| crystal | symmetry | functional | remark | result |
|---|---|---|---|---|
| Fe$_7$Pt$_3$PdNi$_3$ | P4mm, tetragonal | PBEsol+SOC | another spin order may be lower | total magnetic moment 22.44 μB per formula unit |
| AlNbMoO$_7$ | R3, rhombohedral | DFT (r2SCAN) | - | net magnetic moment per f.u. 0.00 μB |